formula; space group; functional; remark; magnetization M [μ_B/atom]
Ga1 Gd4 S9 Sb1; Aea2, orthorhombic; r²SCAN0; in its own antiferromagnetic order; 0.00
Au1 Ge1 Te1; P3̄m1, trigonal; r²SCAN+D4; -; 0.00
thortveitite-type manganese pyrovanadate; -; MN15; -; 0.91
calcium lanthanum molybdenum oxide Ca₂LaMoO₆; P2₁/c, monoclinic; r²SCAN+U; -; 0.10